Computed values

We ran PET-OMat-S (machine-learned potential) on BiK2Mg2Sb [P4mm] and found that its conventional cell volume is 202.0 Å³ and its number of formula units Z is 1.
When C2In2Ti3Zr3 [Pmmm] is calculated with DFT (PBE), the conventional cell volume is 172.7 Å³, the number of formula units Z is 1 and the volume per atom is 17.27 Å³.
We ran r²SCAN+rVV10 on BaCl5Y [C2/c] and found that its conventional cell volume is 831.3 Å³, its number of formula units Z is 4 and its volume per atom is 29.69 Å³.
We ran vdW-DF-cx on CdZn4Te5 [R3m] and found that its conventional cell volume (hexagonal axes) is 884.9 Å³ and its number of atoms in the cell is 30.
We ran optB86b-vdW on Se4Sn3Sr [Pm] and found that its conventional cell volume is 226.1 Å³, its number of formula units Z is 1 and its volume per atom is 28.26 Å³.
When Mo8NbTa [P-1] is calculated with r²SCAN+SOC, the conventional cell volume (10 atoms) is 160.5 Å³ and the volume per atom is 16.05 Å³.
We ran HSE12s on Mo10TaTi [P-1] and found that its conventional cell volume (12 atoms) is 186.1 Å³ and its volume per atom is 15.51 Å³.
When AlIn3N3P [P3m1] is calculated with rMS-RPBEl, the conventional cell volume is 136.2 Å³, the number of formula units Z is 1 and the volume per atom is 17.02 Å³.